First-principles data

[r²SCAN+rVV10] strontium selenogallate (I422): total magnetic moment per atom = 0.00 μB/atom
[r2SCAN] YBO3 (R-3c) (remark: without LO-TO splitting): highest phonon wavenumber at q = 0 (without LO–TO splitting) = 1242 1/cm
[PBEsol] Al₂Pt₂Y (I4/mmm): total magnetic moment per atom = 0.00 μB/atom
[derived from perturbation theory for the dielectric response (r²SCAN)] LiAuO₂H₂ (Pccm): birefringence in the layer plane = 0.448
[r²SCAN+D4] SiICl (P2₁/m): V/N = 33.2 Å³ per atom
[r2SCAN] Bi₂Sr₂O₂Se₃ (C2/m): total magnetic moment per atom = 0.00 μB/atom
[PBEsol] tetragonal LiYO2 (I41/amd) (remark: without LO-TO splitting): highest phonon wavenumber at q = 0 (without LO–TO splitting) = 502 1/cm
[Tersoff (force field)] zinc-blende SiGe, (001) in-plane biaxial strain of -2.4%: strain energy = 12.12 meV per atom, avg. in-plane stress (+ = tension) = -3.873 GPa
[HSE06] Sn₂ZrO₆ (Cmmm): calculated electronic band gap = 3.32 eV
[r2SCAN] Ti₄LiSi₄ (C2/m): signed distance to the hull of all other phases (positive above) = 64 meV per atom, DOS at E_F = 0.49 per eV per atom
[r2SCAN] BaSr2O2(O2) (Immm): calculated E_g^dir = 3.20 eV
[r2SCAN] LiRuO2 (Pnnm) (remark: the magnetic order is undecided): maximum magnetic moment on an individual atom = 0.15 Bohr magnetons, μ_0M = 0.08 T, modulus of the electron spin polarization P(E_F) = 7 %, energy change from FM to the most stable non-FM ordering = 0.0 meV per magnetic atom
[r2SCAN] CaFe2ZrO6 (C2/c): calculated E_g^dir = 2.61 eV
[PBEsol] WTaC2 (Imm2), on the lattice of WMoC2: ⟨d_NN⟩ = 2.158 Å, mean Ta-site bond distance (CN = 6) = 2.195 Å
[r²SCAN+U] CdMn2O3 (Cc): maximum magnetic moment on an individual atom = 4.02 Bohr magnetons, μ_0M = 0.00 T, energy change from FM to the most stable non-FM ordering = -73 meV per magnetic atom
[HSE06] potassium triselenide (Pnma): total magnetic moment per atom = 0.00 μB/atom